First-principles data

Crystal, Space group, System, Method, Remark, Defect formation enthalpy with the Fermi energy at midgap [eV]
ZrPtBa2O6, Fm-3m, "vacancy on the Pt sublattice (V(Pt)), at the defect's most favorable μ limit", r²SCAN with HSE06 band edges, further charges may be stable, 3.49
cotunnite HfO2, Pnma, "interstitial Hf, in the growth that favours it most", r²SCAN with HSE06 band edges, further charges may be stable, 5.74
Bi2CaO4, C2/c, "substitutional N on the O site (N(O)), Wyckoff position 8f (0.22, 0.18, 0.16), at the chemical potential limit most favorable to the defect", r²SCAN with HSE06 band edges, -, 3.28
CaMg3GeN4, Cm, "Ca vacancy, in equilibrium with the phases into which the crystal would decompose", r²SCAN with HSE06 band edges, -, 3.51
AgIn2PSe2, I-4m2, "Ag vacancy, in the growth that favours it most", r²SCAN+rVV10 with HSE06 band edges, -, 0.58
CuLaS2, P2_1/c, "substitutional Cl on the S site (Cl(S)), Wyckoff position 4e (0.42, 0.12, 0.72), at the chemical potential limit most favorable to the defect", r²SCAN with HSE06 band edges, further charges may be stable, 0.86
antifluorite magnesium germanide, -, "substitutional Pm on the Mg site (Pm(Mg)), at the defect's most favorable μ limit", r²SCAN with HSE06 band edges, -, 1.06
Na2PtSe2, Cmc21, "Na on Pt's site, in the growth that favours it most", r²SCAN with HSE06 band edges, further charges may be stable, 0.67
Zr2ON2, P1, "H at an interstitial site (H(i)), at the defect's most favorable μ limit", r²SCAN with HSE06 band edges, -, 0.43
chalcopyrite SnBeAs2, -, "substitutional Al on the Be site (Al(Be)), at the defect's most favorable μ limit", r²SCAN with HSE06 band edges, -, 0.37
boron carbide, Cm, "substitutional As on the C site (As(C)), 2a site, fractional coordinates 0.2, 0, 0.99, growth limit where the defect forms most readily", r²SCAN with HSE06 band edges, -, 3.58
BaPd(PO4)2, C2/m, "Ba vacancy, in equilibrium with the phases into which the crystal would decompose", r²SCAN with HSE06 band edges, -, 2.22
BeAg2SiSe4, I-4, "H at an interstitial site (H(i)), at the defect's most favorable μ limit", r²SCAN with HSE06 band edges, -, 1.89
orthorhombic lutetium molybdate, -, "substitutional F on the O site (F(O)), Wyckoff position 8d at (0.24, 0.32, 0.48), chemical potential limit that minimizes the defect formation energy", r²SCAN with HSE06 band edges, further charges may be stable, 0.62
GaAl4Sb5, Imm2, "interstitial H, in the growth that favours it most", r²SCAN+rVV10 with HSE06 band edges, -, 1.69
WSr3N4, Pmn2_1, "substitutional vanadium on the W site, at the defect's most favorable μ limit", r²SCAN with HSE06 band edges, -, 1.49